Computed values

Cs2TcI6 (Fm-3m, cubic) was studied in r2SCAN meta-GGA, where its net magnetic moment μ equals 0.00 μB/atom. RbTlSb2Te4 (R-3m, rhombohedral) was studied in r2SCAN, of the electrons alone, where its birefringence equals 1.555 and its refraction index equals 4.161. Within r2SCAN meta-GGA, Ba2Ag11Al6 (R-3m, rhombohedral) (without spin polarization) is found to have a formation enthalpy of -0.17 eV atom⁻¹. GaB2N2P (I-4m2, tetragonal) was studied in MACE-MPA-0 (machine-learned potential), where its lowest zone-center optical phonon frequency (negative if imaginary) equals 170.7 cm⁻¹. LiF2 (C2/m, monoclinic) was studied in r2SCAN+rVV10, where its frequency of the softest optical mode at the Brillouin-zone center equals 63 cm⁻¹ and its max. Gamma-point phonon frequency (incl. LO/TO splitting) equals 819 cm⁻¹. LiBi3O4Cl2 (Amm2, orthorhombic) was studied in r2SCAN meta-GGA, where its calculated density equals 7.05 g/cm3, its E_hull (compound itself excluded from the hull) equals 6 meV per atom and its crystal binding energy relative to isolated atoms equals 3.78 eV atom⁻¹. NaVTeO6 (P3, trigonal) was studied in r2SCAN+rVV10, where its formation enthalpy equals -1.82 eV atom⁻¹. Within r2SCAN meta-GGA, Pt4ZnAlSi (P4/mmm, tetragonal) is found to have a net magnetic moment μ of 0.00 μB/atom. Cu3In3Te4I4 (P-4) was studied in r2SCAN+rVV10, where its electron effective mass equals 0.17 m_e. Within GGA-PBEsol, B4 MgSe is found to have an elastic modulus C33 of 68.28 GPa, an elastic modulus C44 of 13.76 GPa, a Voigt-Reuss-Hill Poisson ratio ν_VRH of 0.363, a vL (polycrystal) of 4.531 km s⁻¹, a vt (polycrystal) of 2.103 km s⁻¹ and a Debye temperature from elastic constants of 237.6 K. La2RhIn (P4/mmm, tetragonal) was studied in r2SCAN+rVV10, where its calculated density equals 7.80 g/cm3, its crystal binding energy relative to isolated atoms equals 4.87 eV atom⁻¹ and its density of states at the Fermi level equals 0.751 per eV per atom. LuIrSi(001) (Pnma, orthorhombic) was studied in r2SCAN meta-GGA, where its vacuum work function equals 2.89 eV. Rb3AgTe2 (R-3c, rhombohedral) was studied in HSE06 hybrid DFT, where its computed Eg (direct) equals 2.79 eV. VPt2 (Cmcm) was studied in PBEsol, from the elastic constants, where its longitudinal elastic wave velocity of the polycrystalline aggregate equals 5.03 km s⁻¹, its polycrystalline transverse sound velocity equals 2.62 km s⁻¹ and its Debye temperature θD calculated from elastic constants equals 359 K. Within r2SCAN meta-GGA, ScOI (Pmmn, orthorhombic) is found to have a minimum interband spacing to the next-higher band over near-edge electron states of 0.64 eV, a smallest separation ΔE_min to the next band for near-edge hole states of 0.00 eV, an abs(Ec↑ − Ec↓) of 0.00 eV, an abs(Ev↑ − Ev↓) of 0.00 eV and an avg. in-plane mh* from r2SCAN of 0.61 m_e. Tl2PdF4 (P4/mmm, tetragonal) was studied in HSE06 hybrid DFT, where its computed Eg (direct) equals 3.88 eV.